{"formula": "zinc silicate", "sg": "R3̄", "xc": "DFT (r2SCAN)", "mean linear thermal expansion (1000 K) [ppm/K]": 2.5, "mean linear thermal expansion (1300 K) [ppm/K]": 2.7}
{"formula": "Sr₃GaP₃", "sg": "Cmce", "case": "electron transport", "xc": "HSE06 + SOC", "highest power factor over relaxation time (with a coefficient of at least 100 microvolt per K, 300 K) [×10¹⁰ W/(m K² s)]": 2.9, "highest power factor over relaxation time (with a coefficient of at least 100 microvolt per K, 600 K) [×10¹⁰ W/(m K² s)]": 8.9}
{"formula": "CaTe3O8", "sg": "C2/c", "case": "N on O's site, site 8f at 0.1 0.09 0.41", "xc": "r2SCAN with HSE06 band edges", "emission width at 300 K (electron capture at charge 0) [eV]": 0.68}
{"formula": "KNa₂Bi", "sg": "Fm3̄m", "xc": "PET-OMat-S (machine-learned potential)", "bulk modulus [GPa]": 16}
{"formula": "ReB2 on α-Ga2O3(0001)", "xc": "DFT (r2SCAN)", "interface energy [J/m²]": 0.65}
{"formula": "Ba₄La₂Cu₆O₁₃", "sg": "Fmmm", "case": "neutral copper-site vacancy (V_Cu), 16m position at fractional coordinates 0, 0.25, 0.32, under copper-rich conditions", "xc": "DFT (r2SCAN)", "unrelaxed formation energy [eV]": 3.16}
{"formula": "cubic zirconia", "case": "holes", "xc": "r2SCAN + SOC", "Seebeck coefficient at 900 K (doping 1e+18 per cm³) [μV/K]": 779, "Seebeck coefficient at 900 K (doping 1e+19 per cm³) [μV/K]": 581, "Seebeck coefficient at 900 K (doping 1e+20 per cm³) [μV/K]": 384, "Seebeck coefficient at 900 K (doping 1e+21 per cm³) [μV/K]": 198}
{"formula": "HgZnS₂", "sg": "Pna2₁", "case": "light: 638, lifetime: 1, gap: HSE06, bands: semilocal", "xc": "HSE06, with r2SCAN's spin-orbit correction", "computed band gap in the cell [eV]": 1.75}
{"formula": "Rb₄NaGeO₃(NH)(NH₂)", "sg": "P1̄", "xc": "G0W0@r2SCAN, before the exciton", "computed band gap by G0W0, before the exciton [eV]": 4.22}
{"formula": "TiV₄S₈", "sg": "P6₃/mmc", "xc": "DFT (r2SCAN)", "net magnetic moment [μB/atom]": 0.0}
{"formula": "Sr2MnCrO6", "sg": "P4/mmm", "xc": "r2SCAN+U", "nearest neighbours (Cr–O) [Å]": 1.89, "nearest neighbours (Mn–O) [Å]": 1.89, "nearest neighbours (Sr–O) [Å]": 2.69}
{"formula": "yttrium pentaphosphide", "sg": "P2₁/m", "case": "600 K", "xc": "DFT (r2SCAN)", "frequency below which heat is carried in 100 nm grains (50%) [cm-1]": 83, "frequency below which heat is carried in 100 nm grains (90%) [cm-1]": 167}